First-principles data

B1 ScAs, electrons in the conduction band; HSE06 + SOC; Seebeck coefficient at 300 K (doping 1e+18 per cm³): -5 μV/K; Seebeck coefficient at 300 K (doping 1e+19 per cm³): -5 μV/K; Seebeck coefficient at 300 K (doping 1e+20 per cm³): -6 μV/K; Seebeck coefficient at 300 K (doping 1e+21 per cm³): -8 μV/K
Li3IrH6 (No. 62), valence-band holes; HSE06 + SOC; Seebeck coefficient at 300 K (doping 1e+18 per cm³): 604 μV/K; Seebeck coefficient at 300 K (doping 1e+19 per cm³): 407 μV/K; Seebeck coefficient at 300 K (doping 1e+20 per cm³): 226 μV/K
Ba(OH)Cl (Pnma), holes; r2SCAN + SOC; Seebeck coefficient at 300 K (doping 1e+18 per cm³): 737 μV/K; Seebeck coefficient at 300 K (doping 1e+19 per cm³): 539 μV/K; Seebeck coefficient at 300 K (doping 1e+20 per cm³): 342 μV/K; Seebeck coefficient at 300 K (doping 1e+21 per cm³): 155 μV/K
Ag3Sn2Ge3P6 (No. 217), valence-band holes; r2SCAN + SOC (remark: The undoped crystal's own electrons and holes change the coefficient by 10 μV/K or more up to 10¹⁸ per cm³ at 300 K, up to 10²⁰ at 600 K and up to 10²⁰ at 900 K, and the second set's often at heavier doping and lower temperature too. Those values, of which some even have their sign reversed, hang on the gap, and on giving electrons and holes the same relaxation time. r2SCAN usually makes a gap too narrow. HSE06 gives these bands a gap of 0.49 eV); Seebeck coefficient at 300 K (doping 1e+18 per cm³): 560 μV/K; Seebeck coefficient at 300 K (doping 1e+19 per cm³): 431 μV/K; Seebeck coefficient at 300 K (doping 1e+20 per cm³): 231 μV/K; Seebeck coefficient at 300 K (doping 1e+21 per cm³): 36 μV/K
K2NaTlF6 (No. 225), valence-band holes; HSE06 + SOC (remark: The holes are so heavy that they may hop rather than move in bands, which the calculation assumes); Seebeck coefficient at 300 K (doping 1e+18 per cm³): 860 μV/K; Seebeck coefficient at 300 K (doping 1e+19 per cm³): 662 μV/K; Seebeck coefficient at 300 K (doping 1e+20 per cm³): 464 μV/K; Seebeck coefficient at 300 K (doping 1e+21 per cm³): 265 μV/K
NaHoS2 (No. 166), electrons in the conduction band; r2SCAN + SOC; Seebeck coefficient at 300 K (doping 1e+18 per cm³): -534 μV/K; Seebeck coefficient at 300 K (doping 1e+19 per cm³): -338 μV/K; Seebeck coefficient at 300 K (doping 1e+20 per cm³): -155 μV/K; Seebeck coefficient at 300 K (doping 1e+21 per cm³): -43 μV/K
CaLa2O4 (No. 62), electrons in the conduction band; HSE06 + SOC; Seebeck coefficient at 300 K (doping 1e+18 per cm³): -503 μV/K; Seebeck coefficient at 300 K (doping 1e+19 per cm³): -308 μV/K; Seebeck coefficient at 300 K (doping 1e+20 per cm³): -140 μV/K
SnP3O9 (No. 149), valence-band holes; HSE06 + SOC (remark: The holes are so heavy that they may hop rather than move in bands, which the calculation assumes); Seebeck coefficient at 300 K (doping 1e+18 per cm³): 730 μV/K; Seebeck coefficient at 300 K (doping 1e+19 per cm³): 532 μV/K; Seebeck coefficient at 300 K (doping 1e+20 per cm³): 332 μV/K; Seebeck coefficient at 300 K (doping 1e+21 per cm³): 115 μV/K
Al2Mo3O12 (Pbcn), electrons; HSE06 (remark: The electrons are so heavy that they may hop rather than move in bands, which the calculation assumes); Seebeck coefficient at 300 K (doping 1e+18 per cm³): -737 μV/K; Seebeck coefficient at 300 K (doping 1e+19 per cm³): -539 μV/K; Seebeck coefficient at 300 K (doping 1e+20 per cm³): -341 μV/K; Seebeck coefficient at 300 K (doping 1e+21 per cm³): -150 μV/K
Pb2HgO2Cl2 (C2/m), holes; r2SCAN + SOC; Seebeck coefficient at 300 K (doping 1e+18 per cm³): 494 μV/K; Seebeck coefficient at 300 K (doping 1e+19 per cm³): 300 μV/K; Seebeck coefficient at 300 K (doping 1e+20 per cm³): 132 μV/K; Seebeck coefficient at 300 K (doping 1e+21 per cm³): 47 μV/K
ScNiP (No. 62), valence-band holes; r2SCAN + SOC (remark: The undoped crystal's own electrons and holes change the coefficient by 10 μV/K or more up to 10²⁰ per cm³ at 300 K, up to 10²⁰ at 600 K and up to 10²¹ at 900 K, and the second set's often at heavier doping and lower temperature too. Those values, of which some even have their sign reversed, hang on the overlap, and on giving electrons and holes the same relaxation time. r2SCAN can close a real gap. HSE06 gives these bands no gap); Seebeck coefficient at 300 K (doping 1e+18 per cm³): -36 μV/K; Seebeck coefficient at 300 K (doping 1e+19 per cm³): -30 μV/K; Seebeck coefficient at 300 K (doping 1e+20 per cm³): 30 μV/K; Seebeck coefficient at 300 K (doping 1e+21 per cm³): 22 μV/K
La2HfN2Se2 (No. 139), electrons in the conduction band; r2SCAN + SOC (remark: The undoped crystal's own electrons and holes change the coefficient by 10 μV/K or more up to 10¹⁸ per cm³ at 900 K, and the second set's often at heavier doping and lower temperature too. Those values hang on the gap, and on giving electrons and holes the same relaxation time. r2SCAN usually makes a gap too narrow. HSE06 gives these bands a gap of 1.59 eV); Seebeck coefficient at 300 K (doping 1e+18 per cm³): -472 μV/K; Seebeck coefficient at 300 K (doping 1e+19 per cm³): -274 μV/K; Seebeck coefficient at 300 K (doping 1e+20 per cm³): -93 μV/K; Seebeck coefficient at 300 K (doping 1e+21 per cm³): -42 μV/K
CuGa(SO4)2 (No. 12), valence-band holes; HSE06 + SOC (remark: The holes are so heavy that they may hop rather than move in bands, which the calculation assumes); Seebeck coefficient at 300 K (doping 1e+18 per cm³): 799 μV/K; Seebeck coefficient at 300 K (doping 1e+19 per cm³): 601 μV/K; Seebeck coefficient at 300 K (doping 1e+20 per cm³): 402 μV/K; Seebeck coefficient at 300 K (doping 1e+21 per cm³): 202 μV/K
LaGeBO5 stillwellite (No. 144), electrons in the conduction band; r2SCAN + SOC; Seebeck coefficient at 300 K (doping 1e+18 per cm³): -433 μV/K; Seebeck coefficient at 300 K (doping 1e+19 per cm³): -240 μV/K; Seebeck coefficient at 300 K (doping 1e+20 per cm³): -80 μV/K; Seebeck coefficient at 300 K (doping 1e+21 per cm³): 9 μV/K
SrGeSe2 (No. 26), valence-band holes; HSE06 + SOC; Seebeck coefficient at 300 K (doping 1e+18 per cm³): 455 μV/K; Seebeck coefficient at 300 K (doping 1e+19 per cm³): 268 μV/K; Seebeck coefficient at 300 K (doping 1e+20 per cm³): 125 μV/K; Seebeck coefficient at 300 K (doping 1e+21 per cm³): 53 μV/K
Nb2NiSe2S4 (No. 12), electrons in the conduction band; HSE06 + SOC; Seebeck coefficient at 300 K (doping 1e+20 per cm³): -4 μV/K; Seebeck coefficient at 300 K (doping 1e+21 per cm³): -1 μV/K